| crystal | symmetry | case | functional | remark | result |
|---|---|---|---|---|---|
| Ti4CAs2N | P-3m1 | - | r²SCAN | - | shear modulus 101 GPa; Young's modulus 258 GPa; Poisson ratio 0.27; density 5.85 g/cm³; hydrostatic bulk modulus 186 GPa; universal anisotropy index 0.82 |
| Sc35FeSb18P18 | P3m1 | - | r²SCAN | - | shear modulus 49 GPa; Young's modulus 123 GPa |
| galena (lead sulfide) | - | interstitial W | r²SCAN+rVV10 with HSE06 band edges | further charges may be stable | unpaired electrons (charge +6) 0.00; unpaired electrons (charge +5) 1; unpaired electrons (charge +4) 2 |
| N3 Pa1 Zr1 | C2/m | - | r²SCAN | - | mean Bader basin volume (Pa) 15.8 Å³; mean Bader basin volume (Zr) 11.2 Å³; mean Bader basin volume (N) 12.9 Å³ |
| Bi1 S4 Sb1 | Cmc2₁ | - | vdW-DF-cx | - | density 5.43 g/cm³; energy above competing phases 11 meV/atom |
| amorphous Ge₀.₁₄₂₉Te₀.₈₅₇₁ | - | - | r²SCAN+rVV10 | a learned potential made the glass | density 5.54 g/cm³ |
| K3InF6 | Pn-3 | - | r²SCAN | - | density 3.19 g/cm³ |
| Hg1 Mg2 Se3 | Cc | Mg interstitial | r²SCAN+rVV10 with HSE06 band edges | further charges may be stable | unpaired electrons (charge +2) 0.00; unpaired electrons (charge +1) 1 |
| As2 Cs4 Zn1 | R3̄m | - | HSE | - | calculated band gap 1.2 eV |
| Rh2O3 | Pbcn | N on O's site, site 8d at 0.15 0.11 0.39, in the growth that favours it most | r²SCAN with HSE06 band edges | - | formation energy with Fermi level at valence band top (charge -1) 3.05 eV |
| bismuth triazide | P1̄ | - | r²SCAN+rVV10 | - | bulk over shear modulus 1.78; longitudinal sound speed 3.32 km/s; transverse sound speed 1.88 km/s; mean sound speed 2.09 km/s; Debye temperature 262 K; minimum lattice thermal conductivity 0.70 W/(m K) |
| Rh1 S8 V3 | C2 | - | r²SCAN+rVV10 | - | net magnetic moment 0.2 μB/atom |
| Al1 As2 Cs2 Rb1 | Ibam | - | r²SCAN+rVV10 | - | band centre from the valence band top (filled shells, As 4s) -9.66 eV; electrons per atom (filled shells, As 4p) 4.4; band centre from the valence band top (filled shells, As 4p) -1.41 eV |
| As3 Ge1 Si2 | C2/m | As-site S, 4i site at (0.33, 0, 0.33) | HSE | - | transition level above valence band (+1/0) 1.21 eV; transition level below conduction band (+1/0) 0.04 eV |
| ErAs contact to O-terminated diamond(111) | - | - | r²SCAN | - | interface energy -5.22 J/m² |
| Sr3La3ScTe8 | R-3m | - | r²SCAN+rVV10 | - | states at the Fermi level 0.38 per eV per atom |
| Pd5Ni4 | Immm | spins alternating (100) planes | r²SCAN | - | calculated band gap 0.0 eV |
| PtSi2 | Cmce | - | r²SCAN | - | electrons per atom (filled shells, Pt 5d) 8.9; band centre from the Fermi level (filled shells, Pt 5d) -5.87 eV; electrons per atom (filled shells, Si 3p) 2.7; band centre from the Fermi level (filled shells, Si 3p) -5.47 eV |
| amorphous Si₀.₅N₀.₃₅H₀.₁₅ (ρ = 2.273 g/cm³) | - | - | r²SCAN+rVV10 | a learned potential made the glass | Cahill-Pohl minimum thermal conductivity at 300 K 1.3 W/(m K); Cahill-Pohl minimum thermal conductivity at high temperature 1.6 W/(m K); longitudinal speed of sound 7.78 km/s; transverse speed of sound 4.68 km/s |
| TaRh2 | P63/mmc | - | PET-OMat-S (machine-learned potential) | - | formation energy -0.5 eV/atom |
| Ti3Nb3Au | P-1 | - | r²SCAN | - | states at the Fermi level 1.03 per eV per atom |
| Ba1 Br6 Li1 Pu1 | P3̄1c | - | r²SCAN+U | - | other spins edge below the valence band top 1.06 eV; other spins edge above the conduction band bottom 1.69 eV |
| C2/c LaNbO4(010) on Cmcm Ta3N5(110) | - | - | r²SCAN+rVV10 | - | work of separation 1.42 J/m²; shortest distance across 2.06 Å; interface dipole -1.02 eV |
| monoclinic hafnium oxide | P2₁/c | interstitial H neighboring Hf-site Ba | HSE | the host may rearrange around Ba_Hf–H_i(+1) | net spin moment (charge +1) 0 μB |
| Mg6 Y2 Zr1 | P6/mmm | - | r²SCAN | - | plasma frequency 3.88 eV; rms Fermi velocity 4.49 ×10⁵ m/s; resistivity times mean free path 15.4 ×10⁻¹⁶ Ω m²; lowest plasma frequency 3.25 eV; highest plasma frequency 4.91 eV; resistivity times mean free path along best axis 9.29 ×10⁻¹⁶ Ω m² |
| ordered MoS₀.₅Te₁.₅ | P3m1 | - | DFT-LDA | - | calculated band gap 0.0 eV |
| Ba1 Ga2 Zn3 | C2/m | - | r²SCAN | - | mean interband ε2 from 800 to 2500 nm 37 |
| Cu1 Pt5 | P6̄2m | - | optB88-vdW | - | density of states within about 0.2 eV of the Fermi level 1.690 states/eV per atom |
| Ga2 Ni1 Zr6 | P6̄2m | (101̄0) face, top layer Zr, then Ga | r²SCAN | - | work function 3.7 eV |
| In1 Pd4 Sc5 | P4/mmm | - | r²SCAN | - | field gradient Vzz (In) -7.13 ×10²¹ V/m²; field gradient's asymmetry (In) 0.00; quadrupole coupling size (In) 133 MHz; highest NQR line (In) 22.2 MHz |
| ordered Sc₀.₅Al₀.₅N | P4/mmm | under biaxial strain of +0.8% in the (001) plane | GGA-PBEsol | - | volume 10 Å³/atom |
| Ge1 La2 Pd4 Sn3 | P4̄m2 | - | r²SCAN | - | permittivity at 633 nm (ε1) -5.0; permittivity at 633 nm (ε2) 14 |